compound  symmetry  case  method  remark  result
AgPdSr4  C2/c, no. 15  -  DFT-r2SCAN  -  average Bader charge of Sr 1.06 e; average Bader charge of Pd -2.05 e; average Bader charge of Ag -2.20 e
C5FeO5  C2/c, no. 15  -2% (001) biaxial strain  DFT (LDA)  -  theoretical direct band gap 3.679 eV
IrRu7O16  Immm, no. 71  bismuth dissolved at low concentration  DFT-r2SCAN  it replaces Ir; with a chemical potential of -0.73 eV for the replaced atom  solution energy relative to the elemental solute -0.27 eV
Co2Mn3O8  Pmn21  -  DFT-HSE06  -  theoretical minimum direct energy gap 2.43 eV
CrO5P  Pnma, no. 62  -  r2SCAN+U and HSE06  -  strongest IR peak position 949 cm-1; intensity of the strongest IR band 2542 km/mol; total infrared absorption intensity 8052 km/mol; frequency of the highest polar LO mode 1189 cm-1
Sn5Ca(10-11) slab  P-3m1, no. 164  -  DFT-r2SCAN  -  surface energy 0.4 J/m^2
Cs2BrCl5  P21/m  -  r2SCAN+rVV10  -  G-modulus 4 GPa; elastic modulus (E) 11 GPa
PtHfO4  Cmmm, no. 65  relaxed from Cmmm  MS-PBEl  doubtful  conduction-band effective mass 0.38 m_0
Y2GeSb  Cmcm  -  SG4  -  electronic density of states near the Fermi level (within about 0.2 eV) 0.360 states/eV per atom
NaRb3Cs4F8  R-3m, no. 166  -  DFT-r2SCAN  -  volume 23 Å3/atom
amorphous Nb0.7Si0.3O2.35 on GaN  -  -  dielectric-dependent PBE0  a learned potential made the glass  theoretical insulator band gap 5.714 eV
NiSnSe4  Imma  -  DFT-r2SCAN  -  number of 3d electrons per nickel atom in filled states 8.6; normalized first moment of the occupied Ni 3d projected density of states about E_F -2.78 eV; number of 5s electrons per tin atom in filled states 1.3; normalized first moment of the occupied Sn 5s projected density of states about E_F -7.87 eV; number of 5p electrons per tin atom in filled states 2.1; number of 4p electrons per selenium atom in filled states 4.4
SnPbS3  Pnma, no. 62  -  r2SCAN+rVV10  without LO-TO splitting  top zone-centre optical mode 324 cm-1
La2TiVN5  Cmc21  -  r2SCAN shifted to the HSE06 gap  -  theoretical blueshift of the absorption onset from the bandgap 0.34 eV; energy at which direct absorption first reaches 10 per micrometre 2.86 eV; absorption coefficient at 589 nm from direct transitions 1.3 per μm; ideal PCE at 0.5 μm absorber thickness (direct transitions only) 21.2 %
LaCuZn3  P63/mmc  -  DFT-r2SCAN  -  ρλ figure of merit along the worst transport axis 19.6 ×10⁻¹⁶ Ω m²
CuCoTi2  P4/mmm, no. 123  -  DFT-r2SCAN  -  ε″ (interband, 3 eV) 20; ε″ (interband, 5 eV) 9.5
Tc2P3  C2/m, no. 12  positive charge carriers (holes)  HSE06 + SOC  -  thermoelectric power at 900 K and a carrier density of 1e+18 cm⁻³ 5 uV/K; thermoelectric power at 900 K and a carrier density of 1e+19 cm⁻³ 5 uV/K; thermoelectric power at 900 K and a carrier density of 1e+20 cm⁻³ 5 uV/K; thermoelectric power at 900 K and a carrier density of 1e+21 cm⁻³ 6 uV/K
Cu2HgSiSe4(010) covered by Ba3SnO(111)  -  -  r2SCAN+rVV10  -  shortest interatomic distance across the interface 2.56 Å; interface dipole -2.06 eV
Fe2Co3Ni  Cmmm  -  r2SCAN + SOC  -  μ₀M_spin 2.07 T
La4Te3S3(0 1 3) slab  Pmc2_1, no. 26  -  r2SCAN+rVV10  may be polar  surface energy 0.7 J/m^2
potassium manganate (K2MnO4)  Pnma, no. 62  -  r2SCAN+U  -  number of 3p electrons per potassium atom in filled states 6.0; VBM-referenced center of mass of the occupied K 3p partial DOS -12.61 eV; number of 3d electrons per manganese atom in filled states 4.8; VBM-referenced center of mass of the occupied Mn 3d partial DOS -5.23 eV; number of 2p electrons per oxygen atom in filled states 4.8; VBM-referenced center of mass of the occupied O 2p partial DOS -3.31 eV
Ti2Se  Pnnm  -  DFT-r2SCAN  -  phonon cutoff frequency 329 cm-1; phonon band centre 213 cm-1; Debye temperature from the mean phonon frequency 408 K; largest phonon DOS gap 0 cm-1; vibrational zero-point energy 39.6 meV atom⁻¹; constant-volume specific heat (Cv, 298 K) 0.390 J/g·K
m-zirconia  -  nearest-neighbor N_{O}–H_{i} pair  DFT-HSE06  N_O–H_i(+5) may not be converged  metastable trap level E_t − E_v (4+/5+) 1.39 eV; metastable trap depth E_c − E_t (4+/5+) 3.81 eV
Mg2Ga4Ge  I4/mmm  -  DFT-r2SCAN  -  elastic constant C11 81.9 GPa; elastic constant C12 77.1 GPa; elastic constant C13 26.1 GPa; elastic constant C33 132 GPa; elastic constant C44 35.1 GPa; elastic constant C66 27.3 GPa